{"compound": "Y3Pt2Si3", "space_group": "Cmcm", "method": "DFT (r2SCAN)", "unscreened intraband plasma energy [eV]": 2.76, "smallest principal Drude plasma energy ħω_p [eV]": 2.00, "lowest plasmon excitation energy [eV]": 15.84, "fraction of incident sunlight absorbed by an opaque specimen [%]": 51, "visible transmittance T_vis at a film thickness of 10 nm [%]": 31, "spectral width of the hyperbolic regime [eV]": 0.00}
{"compound": "V2W3Al", "space_group": "C2/m", "method": "DFT (r2SCAN)", "DOS at EF with SOC [per eV per atom]": 0.68, "cohesive energy with SOC [eV per atom]": 6.01}
{"compound": "Mg6InAl", "space_group": "P4/mmm", "method": "DFT (r2SCAN)", "ΔHf [eV per atom]": -0.05}
{"compound": "Cu6Al5", "space_group": "Cmmm", "method": "r²SCAN, from the Fermi surface", "mean intraband plasma frequency [eV]": 6.25}
{"compound": "Zr2TiO6", "space_group": "P212121", "method": "DFT (r2SCAN)", "calculated density [g/cm3]": 5.08, "decomposition energy (negative if stable) [meV per atom]": 44, "E_coh per atom [eV per atom]": 7.24}
{"compound": "NaCuHf2Se5", "space_group": "Cmcm", "method": "DFT (r2SCAN)", "conduction-band density-of-states effective mass [mₑ]": 1.9, "effective density of states at the conduction band edge at 300 K [cm^-3]": 6.8e+19, "energy separation to the next conduction band [eV]": 0.00, "hole effective mass [mₑ]": 0.46, "mh* (DOS) [mₑ]": 0.95, "Nv at 300 K [cm^-3]": 2.3e+19}
{"compound": "GaAlSb2", "space_group": "P-4m2", "system": "substitutional silicon on the aluminum site, in the growth that favours it most", "method": "r²SCAN+rVV10 with HSE06 band edges", "formation energy (EF = Eg/2) [eV]": 0.69}
{"compound": "WMoSe3S", "space_group": "P-6m2", "system": "at 600 K", "method": "r²SCAN+rVV10", "phononic part of the thermal conductivity [W/(m K)]": 22, "phonon thermal conductivity of the isotopically pure crystal [W/(m K)]": 24, "κph with boundary scattering for 100 nm grains [W/(m K)]": 12, "lattice thermal diffusivity (D_lat) [mm²/s]": 11, "isochoric volumetric heat capacity [MJ/(m³ K)]": 2.02, "heat-capacity-weighted anharmonic phonon linewidth as a percentage of frequency": 0.53}
{"compound": "LaYIrO6", "space_group": "P-31c", "method": "DFT (r2SCAN)", "remark": "without LO-TO splitting", "maximum zone-center phonon frequency (no LO-TO splitting) [cm⁻¹]": 716}
{"compound": "Sr2ZnP2", "space_group": "Cmc21", "system": "zinc antisite on the strontium site, site 4a at 0 0.03 0, in the growth that favours it most", "method": "r²SCAN+rVV10 with HSE06 band edges", "formation energy (EF = Eg/2) [eV]": 1.26}
{"compound": "Ti–6H-SiC (000-1) interface", "expt.": "Ti on SiC (6H): Schottky barrier for electrons = 1.09 eV ((000-1) face, 300 K, n-type, C face, C-V), Schottky barrier for holes = 2.04 eV ((0001) face, p-type, not corrected for image-force lowering, internal photoemission yield)", "method": "r²SCAN with HSE06 band edges", "remark": "this method failed its lab check", "n-type Schottky barrier [eV]": 0.48, "p-type Schottky barrier [eV]": 2.42}
{"compound": "Zr10NiSnSb4", "space_group": "I422", "method": "DFT (r2SCAN)", "4d orbital population per Zr atom (occupied states)": 3.2, "centroid of the occupied Zr 4d PDOS (EF = 0) [eV]": -1.67, "3d orbital population per Ni atom (occupied states)": 8.7, "centroid of the occupied Ni 3d PDOS (EF = 0) [eV]": -1.91, "5s orbital population per Sn atom (occupied states)": 1.3, "centroid of the occupied Sn 5s PDOS (EF = 0) [eV]": -8.28}
{"compound": "tetragonal pentamolybdenum trisilicide", "space_group": "I4/mcm", "method": "DFT (r2SCAN)", "superconducting gap parameter Δ [meV]": 0.20, "relative width of the superconducting gap distribution [%]": 40, "λL [nm]": 70, "superconducting coherence length [nm]": 260, "Sommerfeld constant γ including the electron-phonon factor (1 + λ) [mJ/(K² mol of formula units)]": 13, "DOS at EF summed over both spin channels [per eV per atom]": 0.48}
{"compound": "FrYPo2", "space_group": "P63/mmc", "method": "mBEEF", "calculated widest gap in the density of states around EF [eV]": 1.579, "calculated HOMO-LUMO gap [eV]": 1.579}
{"compound": "Ba8InSn2", "space_group": "C2/m", "method": "DFT (r2SCAN)", "calculated Eg [eV]": 0.00}
{"compound": "Bi4I", "space_group": "C2/m", "method": "r²SCAN+rVV10", "worst-axis resistivity scaling figure of merit ρ0 × λ [×10⁻¹⁶ Ω m²]": 119}